DFT results

Q: What does r2SCAN+rVV10 give for SiClF3 in Cmc21?
A: The volume per atom is 17.1 Å^3/atom.

Q: What does r2SCAN+rVV10 give for triclinic C₇H₆BrN₃O in P1̄?
A: The electric field gradient Vzz at O is -11.5 ×10²¹ V/m², the (Vxx − Vyy)/Vzz at the O site is 0.93, the size of the O NMR quadrupolar coupling CQ is 7.12 MHz, the frequency of the uppermost O NQR line is 1.91 MHz, the electric field gradient Vzz at Br is 74.6 ×10²¹ V/m² and the (Vxx − Vyy)/Vzz at the Br site is 0.06.

Q: What does r2SCAN+D3(BJ)-ATM give for rhombohedral MgIn₂GeO₆ in R3?
A: The hole effective mass (harmonic mean over directions) is 1.958 m0.

Task: estimate the r²SCAN result for rhombohedral YPd₃Al₉ in R32.
Answer: formation enthalpy -0.66 eV atom⁻¹

Q: What does GGA-PBEsol give for tetragonal Ti₄TaCo₃ in P4/mmm (-0.8% uniaxial strain parallel to [110])?
A: The volume per atom is 13.7 Å^3/atom.

Q: What does r2SCAN+rVV10 give for monoclinic Cs₃Ce₂BiTe₆ in C2/m?
A: The E_hull is 6 meV/atom, the crystal binding energy relative to isolated atoms is 3.74 eV atom⁻¹, the density is 5.50 g/cc and the formation energy with SOC is -1.333 eV atom⁻¹.

Q: What does r²SCAN give for hexagonal Sm₂OSeF₂ in P6₃/m?
A: The ratio of bulk modulus to shear modulus is 1.84, the longitudinal acoustic velocity is 4.80 km s⁻¹, the transverse sound velocity is 2.70 km s⁻¹, the average sound speed v_avg is 3.00 km s⁻¹, the Debye temperature is 347 K and the theoretical minimum κL is 0.86 W m-1 K-1.

Q: What does r2SCAN+SOC give for rhombohedral CdGaSbS in R3m (remark: The undoped crystal's own electrons and holes change the coefficient by 10 μV/K or more up to 10¹⁸ per cm³ at 600 K and up to 10¹⁹ at 900 K, and the second set's often at heavier doping and lower temperature too. Those values hang on the gap, and on giving electrons and holes the same relaxation time. r2SCAN usually makes a gap too narrow. HSE06 gives these bands a gap of 0.68 eV)?
A: The undoped Seebeck coefficient at 300 K is -52 μV/K, the undoped Seebeck coefficient at 600 K is -51 μV/K and the undoped Seebeck coefficient at 900 K is -52 μV/K.

Q: What does r²SCAN give for Sc4Ag2ZnIn in R-3m?
A: The Sc 3d projected DOS at the Fermi level (states/eV per Sc atom) is 0.94, the Ag 4d projected DOS at the Fermi level (states/eV per Ag atom) is 0.091, the Zn 3d projected DOS at the Fermi level (states/eV per Zn atom) is 0.013, the In 5s projected DOS at the Fermi level (states/eV per In atom) is 0.015 and the In 5p projected DOS at the Fermi level (states/eV per In atom) is 0.40.

Task: estimate the r²SCAN result for cubic NaCu₃MnS₄ in P4̄3m.
Answer: saturation magnetization 0.20 T and spin polarisation at the Fermi level 100 %

Task: estimate the r2SCAN+rVV10 result for CuAsO4 in C2/m.
Answer: hole eff. mass (26° from ab-plane normal) 2.2 m0, hole effective mass along b 3.1 m0 and hole effective mass along a direction 4° from [101] 4.8 m0

Task: estimate the r²SCAN result for cubic CaCu₆O₈ in Fm3̄m.
Answer: calculated bandgap energy 0.00 eV